Simulation summary

With r2SCAN+rVV10 with HSE06 band edges, we obtain for CuZn(110) deposited on anatase-structured titanium dioxide (101) a Schottky barrier height for electrons of 0.15 eV. With DFT-r2SCAN, we obtain for Ta4MoRh in P4/mmm a principal component of the electric field gradient at the molybdenum site of 0.48 ×10²¹ V/m², an asymmetry parameter η of the Mo EFG tensor of 0.00, an abs(C_Q) for Mo of 0.253 MHz, a highest nuclear quadrupole resonance frequency of molybdenum of 0.076 MHz, a principal component of the electric field gradient at the rhodium site of -9.19 ×10²¹ V/m² and an asymmetry parameter η of the Rh EFG tensor of 0.00. Calculations on Zr2PdZn2 in C2/m with DFT-r2SCAN yield a first-neighbor distance r(Zn–Zn) of 2.44 Å, a nearest-neighbour bond length d(Pd–Zn) of 2.56 Å and a nearest-neighbour bond length d(Zr–Zn) of 2.79 Å. With DFT-HSE06, we obtain for the (100) surface of Rb2AuCuTe2 in C2/m (8.0 Å film) a γ_surf of 0.06 J/m². With PET-OMAD-S (machine-learned potential), we obtain for In2SnPb in I-4m2 (+2% uniaxial strain along [010]) (remark: doubtful: it relaxed to a cell whose proportions differ from the given one's by over 8%) a lowest zone-centre optic mode frequency (negative when imaginary) of 51.57 1/cm. Calculations on TaRh6Ir in P4/mmm, No. 123 with DFT-r2SCAN yield a bulk modulus B_0 of 293 GPa. Calculations on yttrium orthoscandate in P6_3cm, No. 185 with DFT-r2SCAN yield a Frohlich coupling strength for holes of 3.52, a binding energy E_pol of a hole polaron of 281 meV and a mean polar LO phonon energy of 76 meV. Calculations on Ca4Au3Ge in Pmm2 with DFT-r2SCAN yield a principal component of the electric field gradient at the germanium site of 5.95 ×10²¹ V/m², an asymmetry parameter η of the Ge EFG tensor of 0.16, an abs(C_Q) for Ge of 28.2 MHz and a highest nuclear quadrupole resonance frequency of germanium of 4.69 MHz. With r2SCAN+rVV10, we obtain for CuMgInTe3 in Cm (at 300 K) a cubic anharmonic force as a percentage of the harmonic force at classical thermal displacements of 22, a percent of heat-carrying phonon scattering due to four-phonon processes of 19 and a Wigner coherence term as a percentage of total κ_L of 1. Calculations on Ca2La4Sn2CN in I4/mmm, No. 139 with HISS yield a mean atomic volume of 26.5 Å^3/atom. Calculations on BaSn2F11 in Cmmm, No. 65 with r2SCAN with spin–orbit coupling yield a magnetocrystalline anisotropy coefficient of 0.030 MJ/m³ and an E_MCA of 0.050 meV per magnetic atom. Calculations on amorphous Ge39S50Si11 with r2SCAN with HSE06's shift (remark: a learned potential made the glass) yield a n at 1550 nm of 2.890. Calculations on Na2MgMnF6 in P21/c with r2SCAN+U yield a m_h* (∥ b) of 14 m_0. With evGW0@r2SCAN, we obtain for Ag2CdGeS3Se in Cm, No. 8 a calculated E_g (direct) of 1.372 eV. With r2SCAN+rVV10, we obtain for the (100) rock-salt lanthanum monophosphide surface (LaP-terminated, with LaP beneath) a γ_surf of 0.81 J/m². Calculations on ordered La3AsTe0.5Se1.5 in C2/m, No. 12 with r2SCAN+rVV10 yield a density of states at the Fermi level with spin-orbit coupling of 0.42 per eV per atom.